Computed values

DFT-r2SCAN gives LaZn [Cmcm] a magnetization M of 0.1 Bohr magnetons per atom.
DFT-PBEsol predicts that VMo₂CrO₆ [R3, no. 146] (6 GPa) has a min. optical phonon freq. at Γ (imag. as negative) of 228.3 cm^-1.